First-principles data

Crystal; Symmetry; Theory; Remark; Result
Ir2Sc4Cd; R-3m; HSE03; -; "unit cell volume (hexagonal axes, 21 atoms) 416.2 Å³; volume per atom 19.82 Å³"
Kr; P63/mmc; vdW-DF3-opt1; -; unit cell volume (2 atoms) 84.43 Å³
WNbS2Se2; Pm; rev-vdW-DF2; -; cell volume (12 atoms) 241.9 Å³
NbTiGe2Si2; F222; vdW-DF3-opt2; -; conventional cell volume (24 atoms) 364.6 Å³
BeCd3S3Se; R3m; DFT-PBEsol; -; "cell volume V (hexagonal axes, 24 atoms) 535.8 Å³; volume per atom 22.32 Å³"
MgZnO2; P3m1; MACE-MPA-0+D3(BJ) (machine-learned potential); -; "conventional cell volume 143.9 Å³; number of atoms in the cell 12"
Ir5Ru4V4; I4/m; DFT-PBEsol; -; "volume of the unit cell 351.5 Å³; number of formula units Z 2"
Zn2Mg2SeS3; C2; DFT-PBEsol; -; volume of the unit cell (16 atoms) 346.2 Å³
V5GaB2; I4/mcm; DFT (r2SCAN); -; "unit cell volume (32 atoms) 365.8 Å³; volume per atom 11.43 Å³"
SnCdCu2Te4; Fmm2; PET-OMAD-S (machine-learned potential); -; "unit cell volume 946.7 Å³; number of formula units Z 4"
Nb5Se2; I4/mmm; r2SCAN+rVV10; -; unit cell volume (Z = 2) 264.5 Å³
Ti3Ba4Se10; I4/mmm; hybrid DFT (HSE06); -; conventional cell volume (34 atoms) 914.8 Å³
SnGe5Si2; R3m; DFT-PBEsol; -; "cell volume (hexagonal axes) 563.3 Å³; number of formula units Z 3"
Ca4IrSn12; Im-3m; DFT (r2SCAN); -; "unit cell volume 888.4 Å³; number of formula units Z 2"
strontium gallium sulfide; I422; DFT (r2SCAN); doubtful: two programs disagree under PBEsol; "volume of the unit cell 332.6 Å³; number of formula units Z 2"
CrLi2O3; C2/m; DFT (r2SCAN); -; unit cell volume (Z = 4) 200.2 Å³
TiAl; C2/m; MACE-MPA-0 (machine-learned potential); -; "volume of the conventional unit cell 129.6 Å³; number of formula units Z 4; volume per atom 16.20 Å³"
hexagonal close-packed magnesium metal; -; CHGNet 0.3.0 (machine-learned potential); -; "volume of the unit cell 45.69 Å³; number of atoms in the cell 2"
BiSbS4; P1; HSE06+D3; -; "unit cell volume 292.3 Å³; number of formula units Z 2"
Mn3Nd2Sr2O10; I4/mmm; PBE+U; -; "cell volume V 425.3 Å³; number of formula units Z 2"
Mn3Rb2Cl12; Fmmm; DFT-PBE; -; unit cell volume (Z = 4) 1909 Å³
GaPbAg2La4; R-3m; DFT-PBEsol; -; "volume of the unit cell (hexagonal axes, Z = 3) 657.8 Å³; volume per atom 27.41 Å³"
dimanganese nitride; Pnnm; hybrid DFT (HSE06); doubtful: it relaxed to a cell whose proportions differ from the given one's by over 8%; unit cell volume (Z = 2) 81.33 Å³
Fe2AgIn3; P4/mmm; DFT-PBEsol; -; unit cell volume (Z = 1) 100.3 Å³
Hg2PCl2; C2/m; WC; -; "unit cell volume (20 atoms) 470.1 Å³; volume per atom 23.51 Å³"
NiIr2Mo3Si3; P3m1; DFT (LDA); -; volume of the unit cell (9 atoms) 139.8 Å³
LaTiNbO6; Pna21; r2SCANh; -; "cell volume 450.0 Å³; number of formula units Z 4; volume per atom 12.50 Å³"
PbSnCs2Se6; P1; hybrid DFT (HSE06); doubtful: it relaxed to a cell whose proportions differ from the given one's by over 8%; unit cell volume (10 atoms) 380.3 Å³
zinc blende titanium monoantimonide; -; DFT-PBEsol; -; "unit cell volume (Z = 4) 235.4 Å³; volume per atom 29.43 Å³"
rock salt niobium(IV) carbide; Fm-3m; DFT (r2SCAN); -; unit cell volume (8 atoms) 90.02 Å³
Zn4FePtScLa; Amm2; DFT-PBEsol; -; "volume of the unit cell (16 atoms) 281.9 Å³; volume per atom 17.62 Å³"
Al3In2P4Sb; Cm; MACE-MPA-0 (machine-learned potential); -; "volume of the conventional unit cell (20 atoms) 486.7 Å³; volume per atom 24.33 Å³"